crystal	space group	functional	remark	result
Ba-Ag-Al-Sn compound Ba₂Ag₃AlSn₄	No. 115	r2SCAN	-	real part ε1 of the complex permittivity for 633 nm light 4.5; imaginary dielectric function ε2(633 nm) 15
bismuth protactinium sulfide (BiPa₂S₆)	No. 147	r2SCAN+rVV10	-	density 7.46 g/cm³; energy relative to the most stable decomposition products -20 meV/atom; E_coh 5.30 eV atom⁻¹
bilayer with PtTeSe on top of HfSeS	-	r2SCAN+rVV10 with HSE06 band edges	this method failed a lab check: barrier for holes	valence band offset Ev(HfSeS) − Ev(PtTeSe) -0.472 eV
α-AlCaF₅	-	r2SCAN	-	density of states effective mass for electrons 0.58 mₑ; electron effective density of states (Nc) at room temperature 1.1e+19 cm^-3; energy offset of the second conduction band from the first 1.58 eV; hole effective mass mh* 9.0 mₑ; m*_DOS,h 8.7 mₑ; effective density of states at the valence band edge at room temperature 6.5e+20 cm^-3